Compound & Space group & Case & Theory & Remark & Result \\
\hline
TbOAt & P4/nmm, No. 129 & - & r2SCAN+rVV10 & - & mn* parallel to the (001) plane 2.2 m₀; effective electron mass in the c direction 0.92 m₀ \\
I4/mmm TaNi2(001) on P3121 Te(10-10) & - & - & r2SCAN+rVV10 & this method failed a lab check: work of separation & work of separation per unit area 2.72 J/m^2 \\
Tl2AlF6 & C2/m & - & SevenNet-0 (machine-learned potential) & doubtful: it relaxed to a cell whose proportions differ from the given one's by over 8% & atomic volume 16.7 Å³/atom \\
tetradymite Bi2Te2S & - & conduction electrons & r2SCAN with spin–orbit coupling & The undoped crystal's own electrons and holes change the coefficient by 10 μV/K or more up to 10¹⁸ per cm³ at 300 K, up to 10¹⁹ at 600 K and up to 10¹⁹ at 900 K, and the second set's often at heavier doping and lower temperature too. Those values hang on the gap, and on giving electrons and holes the same relaxation time. r2SCAN usually makes a gap too narrow. HSE06 gives these bands a gap of 0.18 eV & 600 K Seebeck coefficient when doped to 1e+19 carriers per cubic centimeter -176 μV K⁻¹; 600 K Seebeck coefficient when doped to 1e+20 carriers per cubic centimeter -83 μV K⁻¹ \\
Ti10Sb6P & P-31m & - & DFT-r2SCAN & - & L* value 74; CIELAB a* 1; CIELAB b* (+ yellow, − blue) 6; chroma C* 6 \\
CaIn2Ge2 & P-3m1 & - & DFT (LDA) & - & N(E) within ~0.2 eV of EF 0.153 states/eV per atom \\
Cu2In2O5 & P21212, No. 18 & - & r2SCAN+U & - & modulus of rigidity 60 GPa; tensile modulus 160 GPa \\
ScVB4 & P6/mmm & - & DFT-r2SCAN & metallic, and in good metals electrons carry most of the heat & electronic contribution to the thermal conductivity at room temperature (Wiedemann–Franz law) 68 W m-1 K-1; B/G 0.97; vl 11.4 km s⁻¹; transverse speed of sound 7.49 km s⁻¹; average elastic wave velocity vm 8.20 km s⁻¹; θD 1184 K; lower limit of lattice thermal conductivity 3.4 W m-1 K-1 \\
LiMnS2 & Pnnm, No. 58 & - & DFT-r2SCAN & - & hull distance 0.0 meV/atom; cohesive energy per atom 3.84 eV/atom; ρ 3.22 g/cm³ \\
NiAlW2O8 & P1, No. 1 & - & r2SCAN+U & without scattering by spins & lattice thermal conductivity along the a axis at room temperature from the Boltzmann transport equation with r2SCAN+U 10.09 W m-1 K-1; κ_lat,b (300 K, BTE, r²SCAN+U) 7.22 W m-1 K-1; phonon thermal conductivity in the c direction at room temperature from the BTE with r2SCAN+U force constants 8.06 W m-1 K-1; r2SCAN+U Boltzmann-transport lattice thermal conductivity κl along the highest-κ direction at room temperature 10.15 W m-1 K-1; κl,avg (300 K, isotopically pure, BTE, r²SCAN+U) 8.52 W m-1 K-1 \\
C7H17Cl3NOTa & P-1, No. 2 & - & r2SCAN+rVV10 & - & cohesive energy with SOC 4.25 eV/atom \\
Pd3Ga & P63/mmc, No. 194 & with the lattice vectors of Pd3Al & HISS & - & N(E) within ~0.2 eV of EF 0.243 states/eV per atom \\